DFT results

- V4RuIr5 (P4/mmm): DFT-r2SCAN energy above the convex hull 92 meV atom⁻¹, cohesive energy per atom 6.51 eV atom⁻¹, N(EF) 0.99 per eV per atom, bare linear specific-heat coefficient γb 23.2 mJ/(mol K²), density 15.36 g/cm^3, E_form (SOC) -0.451 eV atom⁻¹
- Ni3RuSi4Y2 (P-4m2): DFT-r2SCAN energy above the convex hull 0.0 meV atom⁻¹, cohesive energy per atom 5.62 eV atom⁻¹, N(EF) 0.32 per eV per atom, bare linear specific-heat coefficient γb 7.6 mJ/(mol K²), density 6.27 g/cm^3
- Li2Mg2PdRhZn2 (P-4m2): DFT-r2SCAN energy above the convex hull 6 meV atom⁻¹, cohesive energy per atom 2.82 eV atom⁻¹, N(EF) 0.34 per eV per atom, bare linear specific-heat coefficient γb 6.32 mJ/(mol K²), density 5.69 g/cm^3
- AgAl3Ga4 (C2/m): DFT-r2SCAN energy above the convex hull 106 meV atom⁻¹, cohesive energy per atom 3.03 eV atom⁻¹, N(EF) 0.33 per eV per atom, bare linear specific-heat coefficient γb 6.24 mJ/(mol K²), density 5.65 g/cm^3
- Br8Co2Rb3 (R-3m): r2SCAN+U+rVV10 energy above the convex hull 68 meV atom⁻¹, N(EF) 0.58 per eV per atom, bare linear specific-heat coefficient γb 17.8 mJ/(mol K²), density 3.87 g/cm^3
- DyPd2Si2 (I4/mmm): DFT-r2SCAN energy above the convex hull 0.0 meV atom⁻¹, N(EF) 0.42 per eV per atom, bare linear specific-heat coefficient γb 4.90 mJ/(mol K²), density 8.49 g/cm^3
- C2MoTi (R-3m): DFT-r2SCAN energy above the convex hull 109 meV atom⁻¹, cohesive energy per atom 6.91 eV atom⁻¹, N(EF) 0.31 per eV per atom, bare linear specific-heat coefficient γb 2.96 mJ/(mol K²), density 6.85 g/cm^3
- Cu2RhZn5 (I4/mmm): DFT-r2SCAN energy above the convex hull 9 meV atom⁻¹, cohesive energy per atom 2.81 eV atom⁻¹, N(EF) 0.26 per eV per atom, bare linear specific-heat coefficient γb 4.88 mJ/(mol K²), density 8.93 g/cm^3